Computed values

When Ni2KP2 (No. 63) is calculated with r²SCAN, the ρ is 3.84 g/cm^3, the ΔE vs. competing phases is -59 meV atom⁻¹, the cohesive energy Ec is 3.99 eV/atom and the DOS at EF is 0.271 per eV per atom.